Crystal; Symmetry; Theory; Result
tetragonal Rb₂MnBr₅; I4mm; r2SCAN+U+rVV10; "quadrupole coupling size (Mn) 10.8 MHz; highest NQR line (Mn) 3.23 MHz"
monoclinic LiScOS; P2₁/c; DFT (r2SCAN); "quadrupole coupling size (Sc) 26.8 MHz; highest NQR line (Sc) 5.39 MHz; field gradient Vzz (O) -0.67 ×10²¹ V/m²; field gradient's asymmetry (O) 0.91; quadrupole coupling size (O) 0.417 MHz; highest NQR line (O) 0.112 MHz"
rhombohedral CaPd₄Ga₂Al; R3̄m; DFT (r2SCAN); "quadrupole coupling size (Ga) 28.6 MHz; highest NQR line (Ga) 14.3 MHz; field gradient Vzz (Al) -0.76 ×10²¹ V/m²; field gradient's asymmetry (Al) 0.00; quadrupole coupling size (Al) 2.70 MHz; highest NQR line (Al) 0.811 MHz"
triclinic Fe(CF₃SO₃)₂·6H₂O; P1̄; r2SCAN+U+rVV10; "quadrupole coupling size (S) 0.696 MHz; highest NQR line (S) 0.363 MHz"
rhombohedral LiSr₃TaO₆; R3̄c; DFT (r2SCAN); "quadrupole coupling size (Sr) 30.9 MHz; highest NQR line (Sr) 4.93 MHz; field gradient Vzz (Ta) -2.35 ×10²¹ V/m²; field gradient's asymmetry (Ta) 0.00; quadrupole coupling size (Ta) 180 MHz; highest NQR line (Ta) 38.7 MHz"
orthorhombic LiBi₃O₄Cl₂; Amm2; DFT (r2SCAN); "quadrupole coupling size (O) 3.62 MHz; highest NQR line (O) 1.08 MHz"
triclinic RbInI₃; P1̄; r2SCAN+rVV10; "quadrupole coupling size (In) 231 MHz; highest NQR line (In) 38.1 MHz"
cubic Ba₂MnSnO₆; Fm3̄m; r2SCAN+U; "quadrupole coupling size (Mn) 0.086 MHz; highest NQR line (Mn) 0.026 MHz; field gradient Vzz (Sn) 0.021 ×10²¹ V/m²; field gradient's asymmetry (Sn) 0.00; field gradient Vzz (O) 12.8 ×10²¹ V/m²; field gradient's asymmetry (O) 0.00"